| compound | functional | ε_2 at 3 eV excluding the intraband (Drude) term | ε_2 at 5 eV excluding the intraband (Drude) term |
|---|---|---|---|
| D019 PtCo₃ | DFT-r2SCAN | 14 | 7.1 |